| Crystal | Method | Remark | Result |
|---|---|---|---|
| Ag(001) on an orthorhombic perovskite-structured LaScO3(100) substrate | r2SCAN+rVV10 with HSE06 band edges | - | n-SBH 2.62 eV |
| film of CoSn(10-10) (P6/mmm) on BaSe3(100) (P-42_1m) | r2SCAN+rVV10 with HSE06 band edges | this method failed a lab check: a barrier's change between two metals on one substrate | n-SBH 1.04 eV; p-SBH 0.814 eV |
| Fm-3m Pt(100) on F-43m TiNiSn(100) | r2SCAN+rVV10 with HSE06 band edges | this method failed a lab check: a barrier's change between two metals on one substrate | n-SBH 0.146 eV; p-SBH 0.449 eV |
| HfSi2 on InAlAs2(001) | r2SCAN with HSE06 band edges | this method failed a lab check: a barrier's change between two contacts on one III–V crystal; this method failed a lab check: a barrier's change between two nitrides or other such compounds on Si or Ge | n-SBH 0.423 eV; p-SBH 0.937 eV |
| single-layer MoSe2 in contact with NbC(100) | r2SCAN+rVV10 with HSE06 band edges | this method failed a lab check: a barrier's change between two contacts, against spectra | n-SBH 0.307 eV; p-SBH 1.498 eV |
| Sc3Si5/Si(001) Schottky contact, with Ir segregated at the interface | r2SCAN with HSE06 band edges | this method failed its lab check | n-SBH 0.12 eV; p-SBH 0.99 eV |
| film of Ta2GaC(0001) (P6_3/mmc) on HfZrO4(001) (P-1) [baddeleyite (001)] | r2SCAN+rVV10 with HSE06 band edges | this method failed a lab check: a barrier's change between two metals on one substrate | n-SBH 1.14 eV; p-SBH 4.22 eV |
| LaGe/Si(110) Schottky contact | r2SCAN with HSE06 band edges | - | n-SBH 0.46 eV; p-SBH 0.65 eV |
| a-P0.5Ti0.5O1.93N0.21 deposited on GaN | r2SCAN with hybrid band edges | a learned potential made the glass; this method failed a lab check: barrier for electrons | barrier height for electrons going from GaN to P0.5Ti0.5O1.93N0.21 1.716 eV |
| P63/mmc Co(10-10) on P63mc CuI(10-10) | r2SCAN+rVV10 with HSE06 band edges | this method failed a lab check: a barrier's change between two metals on one substrate | n-SBH 2.07 eV; p-SBH 0.519 eV |
| film of HfN(100) (Fm-3m) on CdTe(110) (F-43m) | r2SCAN+rVV10 with HSE06 band edges | this method failed a lab check: a barrier's change between two metals on one substrate | n-SBH 0.71 eV; p-SBH 0.59 eV |
| film of TiSe2(0001) (P-3m1) on GaPO4(0001) (P3_121) | r2SCAN+rVV10 with HSE06 band edges | this method failed a lab check: a barrier's change between two metals on one substrate | n-SBH 4.40 eV; p-SBH 2.32 eV |
| PdBi2/Si(111) Schottky contact | r2SCAN with HSE06 band edges | this method failed its lab check | n-SBH 0.64 eV; p-SBH 0.48 eV |
| film of Nb(110) (Im-3m) on YAlO3(001) (Pnma) | r2SCAN+rVV10 with HSE06 band edges | this method failed a lab check: a barrier's change between two metals on one substrate | n-SBH 2.69 eV; p-SBH 4.66 eV |
| Fm-3m Pt(111) on I41/a CaWO4(101) | r2SCAN+rVV10 with HSE06 band edges | this method failed a lab check: a barrier's change between two metals on one substrate | n-SBH 2.63 eV; p-SBH 2.95 eV |
| Pm-3m HoMg(110) on P-3m1 BaMg2Bi2(0001) | r2SCAN+rVV10 with HSE06 band edges | this method failed a lab check: a barrier's change between two metals on one substrate; 4f levels left out | n-SBH 0.123 eV |
| film of MgAu(111) (Pm-3m) on AgCu2PS4(010) (Pmn2_1) | r2SCAN+rVV10 with HSE06 band edges | this method failed a lab check: a barrier's change between two metals on one substrate | n-SBH 1.32 eV; p-SBH 1.18 eV |
| Cu(001) on a zircon-structured HfSiO4(101) substrate | r2SCAN+rVV10 with HSE06 band edges | - | n-SBH 3.51 eV |
| Sn(100) on In2O3(11−20) (corundum structure) | r2SCAN+rVV10 with HSE06 band edges | - | n-SBH -0.71 eV |
| ScIn3 on ZnO(10-10) | r2SCAN with HSE06 band edges | this method failed its lab check | n-SBH -0.18 eV; p-SBH 2.67 eV |
| film of Pb(111) (Fm-3m) on YOF(0001) (R-3m) | r2SCAN+rVV10 with HSE06 band edges | this method failed a lab check: a barrier's change between two metals on one substrate | n-SBH 2.80 eV; p-SBH 3.86 eV |
| film of Pd2B(101) (Pnnm) on BaCu2O2(100) (I4_1/amd) | r2SCAN+rVV10 with HSE06 band edges | this method failed a lab check: a barrier's change between two metals on one substrate | n-SBH 1.63 eV; p-SBH 0.955 eV |
| V3Ge on SiGe(001) | r2SCAN with HSE06 band edges | - | n-SBH 0.62 eV; p-SBH 0.42 eV |
| film of MoTe2(001) (P2_1/m) on CaSe(100) (Fm-3m), coincidence cell 2 | r2SCAN+rVV10 with HSE06 band edges | this method failed a lab check: a barrier's change between two metals on one substrate | n-SBH 2.32 eV; p-SBH 0.530 eV |